[DFT (r2SCAN)] LuCu₆Ta₇O₂₂ (101̄4) [R3̄, #148] (remark: perhaps lowered by a distortion): specific surface energy = 1.23 J/m²
[DFT (r2SCAN)] IrB [P-6m2], (10-10) surface: specific surface energy = 1.98 J/m²
[WC] CoPtCu (110) [P4mm, #99], 3.8 Å thick film (remark: doubtful: it includes the strain energy of another functional's geometry): specific surface energy = 2.46 J/m²
[r²SCAN+rVV10] Ta₃Ni₇ (3̄21) [P1̄, #2], spin polarisation off: specific surface energy = 3.00 J/m²
[DFT (r2SCAN)] Sr₂RhSbO₆ (010) [P2₁/c, #14], 2 O termination above Sr: specific surface energy = 1.52 J/m²
[r²SCAN+rVV10] Mg3Bi2Te [C2/m], (021) surface: specific surface energy = 0.37 J/m²
[r²SCAN+D4] Bi₂As₂O₅S (011) [P1̄, #2]: specific surface energy = 0.39 J/m²
[DFT (r2SCAN)] Ba₃CaBi₂O₉ (011̄2) [P3̄m1, #164], a half layer of O termination above BaBi: specific surface energy = 0.80 J/m²
[optB88-vdW] AlBAs₂ (112̄0) [R3m, #160], 9.2 Å thick film (remark: doubtful: it includes the strain energy of another functional's geometry): specific surface energy = 0.68 J/m²
[DFT (r2SCAN)] Ga₂Al₂Sb₃As (113) [P4̄m2, #115]: specific surface energy = 0.75 J/m²
[r²SCAN+U] CaVO₂ (101̄4) [R3̄m, #166], CaVO₂ termination above CaVO₂: specific surface energy = 1.02 J/m²
[DFT (r2SCAN)] Y₄PtZn (211) [F4̄3m, #216]: specific surface energy = 1.18 J/m²
[PET-OMat-S+D3(BJ) (machine-learned potential)] SrNiF4 [Cmc21], (010) surface, 21.5 Å film (remark: not the ground state): specific surface energy = 0.55 J/m²
[r²SCAN+rVV10] ScGa₃(NO₂)₄(NO₃)₁₆ (110) [I4̄, #82]: specific surface energy = 0.18 J/m²
[r²SCAN+rVV10] Ti₃NbO₈ (102) [P2/m, #10]: specific surface energy = 0.93 J/m²
[r²SCAN+rVV10] γ-CuI (100): specific surface energy = 0.25 J/m²
[DFT (LDA)] HgGeSe (110) [Pmn2₁, #31], 13.3 Å thick film (remark: doubtful: it includes the strain energy of another functional's geometry): specific surface energy = 0.34 J/m²
[r²SCAN+rVV10] Sc₂O₂Te (213̄0) [P6₃/mmc, #194]: specific surface energy = 0.78 J/m²
[DFT (r2SCAN)] Ba₆Pd₂Ag (101̄0) [P3̄1m, #162], a half layer of Ba₂Ag termination above Ba₂Pd: specific surface energy = 0.48 J/m²
[DFT (r2SCAN)] Ba₈Sn₃Sb₄O₂₄ (201) [Cmmm, #65]: specific surface energy = 1.14 J/m²
[DFT (r2SCAN)] Ru2ZnAs2 [P-4c2], (001) surface (remark: may be polar): specific surface energy = 1.49 J/m²
[PET-OMAD-S (machine-learned potential)] LaAgCu (110) [C2/m, #12], 7.7 Å thick film: specific surface energy = 1.19 J/m²
[DFT (r2SCAN)] Mg₅Sn₂ (110) [Ibam, #72], 13.1 Å thick film: specific surface energy = 0.50 J/m²
[DFT (r2SCAN)] K₁₅Sc₇Ir₈O₃₀ (101) [C2/m, #12]: specific surface energy = 0.77 J/m²